Compound  Space group  System  Method  Remark  Result
Sc4AlB4N3  R-3m  -  PBEsol  -  average volume per atom 10.5 Å3/atom
Cs2Cu4TiMoTe4Se4(1 1 -2)  C2  -  r²SCAN  -  surface formation energy 0.28 J/m²
CsRaVSe4  P21/m  -  r²SCAN+rVV10  -  computed minimum direct energy gap 1.45 eV; computed band gap with SOC 1.33 eV
Cr2TaNbC4  P2/m  -  vdW-DF2  -  DOS near E_F (about ±0.2 eV) 0.508 states/eV per atom; spin polarisation near the Fermi level 28.55 %; highest spin magnetic moment among all atomic sites 1.904 μB
TiNb11  Cmmm  uniaxial strain ε = -1% along [100]  r²SCAN  -  unit cell dimension a 4.620 Å; lattice parameter b 14.09 Å; cell length c 6.604 Å; theoretical density 8.262 g/cm3; mean NN distance 2.837 Å; maximum first-shell bond length around niobium 2.901 Å
PbBi4Nb2O11Te(1 0 0)  Pmc21  -  r²SCAN  -  surface ionization energy 5.62 eV
aeschynite-type CaTa2O6  -  hole transport  r²SCAN with spin–orbit coupling  The holes are so heavy that they may hop rather than move in bands, which the calculation assumes  Seebeck coefficient (1e+18 cm⁻³ doping, 600 K) 854 μV/K; Seebeck coefficient (1e+19 cm⁻³ doping, 600 K) 656 μV/K; Seebeck coefficient (1e+20 cm⁻³ doping, 600 K) 458 μV/K; Seebeck coefficient (1e+21 cm⁻³ doping, 600 K) 264 μV/K
KYb(CO3)2  C2/c  -  r²SCAN shifted to the HSE06 gap  -  direct optical absorption onset E_onset at 1 μm⁻¹ 4.09 eV; computed excess of the optical onset over the energy gap 0.01 eV; direct optical absorption onset E_onset at 10 μm⁻¹ 4.17 eV; direct optical absorption coefficient α at λ = 589 nm 0.00 per μm; ideal PCE at 0.5 μm absorber thickness (direct transitions only) 0.0 %
BaAu2SnS4  C2221  at a temperature of 300 K  r²SCAN+rVV10  -  50% quantile of the κ_L-weighted phonon frequency distribution for a 100 nm grain size 34 cm⁻¹; 90% quantile of the κ_L-weighted phonon frequency distribution for a 100 nm grain size 71 cm⁻¹
ordered Sr0.5Ca0.5O  I41/amd  uniaxial strain ε = -1.5% along [110]  r²SCAN+D3(BJ)-ATM  -  E_strained − E_unstrained 1.800 meV per atom; uniaxial stress (tension positive) -2.512 GPa
ZrOSe  P213  hole transport  HSE06 with spin–orbit coupling  -  Seebeck coefficient (1e+18 cm⁻³ doping, 300 K) 516 μV/K; Seebeck coefficient (1e+19 cm⁻³ doping, 300 K) 319 μV/K; Seebeck coefficient (1e+20 cm⁻³ doping, 300 K) 141 μV/K; Seebeck coefficient (1e+21 cm⁻³ doping, 300 K) 40 μV/K
Th2CH2  P-3m1  -  r²SCAN+D4  -  K_0 119 GPa
La2Ni4Ga5  Fmmm  -  r²SCAN  -  La 5d orbital occupancy per atom 2.3; centre of gravity of the occupied La 5d states with respect to the Fermi energy -2.45 eV; La 4f orbital occupancy per atom 0.2; centre of gravity of the occupied La 4f states with respect to the Fermi energy -1.64 eV; Ni 3d orbital occupancy per atom 8.9; centre of gravity of the occupied Ni 3d states with respect to the Fermi energy -1.79 eV
K2CdP2O7  C2/c  hole transport  r²SCAN with spin–orbit coupling  -  Seebeck coefficient (1e+18 cm⁻³ doping, 300 K) 632 μV/K; Seebeck coefficient (1e+19 cm⁻³ doping, 300 K) 435 μV/K; Seebeck coefficient (1e+20 cm⁻³ doping, 300 K) 247 μV/K; Seebeck coefficient (1e+21 cm⁻³ doping, 300 K) 110 μV/K
VCr2Ir3  Cmmm  -  r²SCAN with spin–orbit coupling  -  μ_orb of Cr (spins ∥ b) 0.047 μB; Cr orbital moment for magnetization along the a axis 0.048 μB
Na2Dy2B2TeO10  P21/c  at a temperature of 600 K  r²SCAN  -  50% quantile of the κ_L-weighted phonon frequency distribution for a 100 nm grain size 61 cm⁻¹; 90% quantile of the κ_L-weighted phonon frequency distribution for a 100 nm grain size 423 cm⁻¹
ZnAu3GaSe4  P2/m  -  r²SCAN+rVV10  -  average volume per atom 23.6 Å3/atom
CsK2PbCl5  Immm  -  r²SCAN+rVV10  -  energy above the ground-state hull 67 meV per atom; cohesive energy per atom 3.34 eV per atom; theoretical density 3.14 g/cm3; ΔH_f (incl. SOC) -1.938 eV per atom
In2Ga3AlP6  P3m1  -  PET-MAD-S 1.6 (machine-learned potential)  -  formation energy from the elements -0.47 eV per atom
C14H12CoN4O2  C2/c  -  HSE06  -  computed band gap E_g 4.01 eV
AuRhS2  R3m  -  r²SCAN+rVV10  -  theoretical density 8.52 g/cm3; ΔE vs. competing phases 190 meV per atom; cohesive energy per atom 4.24 eV per atom
La2CoAg  P21/m  +1.5% uniaxial strain along [010]  PBEsol+DMFT  -  largest long-lived d-shell local moment in the paramagnetic state 0.142 μB; largest instantaneous d-shell magnetic moment 1.447 μB; quasiparticle mass enhancement 1.144
ordered BaMg0.75Zn0.25  P4/mmm  -  r²SCAN  -  wavelength of the reflectance dip 700 nm; R_min at the reflectivity dip 47 %
LuPt2Si2  P4/nmm  -  r²SCAN  -  density of states at the Fermi energy 0.45 per eV per atom